{"compound": "monoclinic Ca2LaMn4AmO12", "space_group": "No. 6", "method": "r²SCAN+U", "sizes of spin moments (with spin-orbit coupling, Mn) [μB]": 3.17, "sizes of spin moments (with spin-orbit coupling, Am) [μB]": 5.06, "net spin moment (with spin-orbit coupling) [μB per formula unit]": 19.82}
{"compound": "orthorhombic MnCrSb2O8", "space_group": "No. 65", "method": "r²SCAN+U", "sizes of spin moments (with spin-orbit coupling, Mn) [μB]": 3.38, "sizes of spin moments (with spin-orbit coupling, Cr) [μB]": 2.42}